DFT results

We ran DFT (r2SCAN) on the rhombohedral La-Ir-Ga compound La2Ir5Ga2(01-111) surface (space group R-3m) (remark: on (0 1 −1 11), next to Ir and La) and found that its barrier to splitting gaseous N2 in r2SCAN is 0.80 eV, its barrier to splitting adsorbed N2 in r2SCAN is 1.54 eV, its transition-state energy for splitting N2 in r2SCAN is 0.80 eV and its energy of N2's fragments side by side in r2SCAN is -0.60 eV.